Simulation summary

tetragonal In2NSb [P-4m2] | PBEsol | minimum optical phonon frequency ω_min at the Γ point (imaginary modes negative): 53.46 cm^-1
BaSi2O5 [Pmn21], face: (0 1 0) | r2SCAN, with faces that PET-OMat relaxed and DFT didn't | formation energy of a 5 nm nanoparticle (slabs relaxed with an MLIP only): -3.068 eV/atom
trigonal SrGaSnH [P3m1], -0.8% biaxial strain in the (0001) plane | HSE06@PBE | calculated lowest direct bandgap: 1.382 eV
triclinic NbSe2S2 [P-1] | r2SCAN+rVV10 | heavier-carrier mean m*: 1.04 mₑ
orthorhombic BaAu [Pnma] | PBE | ρ_calc: 8.12 g cm⁻³ | signed distance to the hull of all other phases (positive above): -48 meV atom⁻¹ | cohesion energy: 3.21 eV/atom | density of states at the Fermi level: 0.65 per eV per atom
LiSrLaFeO6 [Cm] | r2SCAN+U | E_f: -2.35 eV/atom
hexagonal In4NbMoS4 [P-6m2] | vdW-DF3-opt2 | E_f: -0.65 eV/atom
zinc-blende BeO | HSE06 | calculated bandgap energy: 8.65 eV; vs measured: BeO (P63mc): band gap 10.6 eV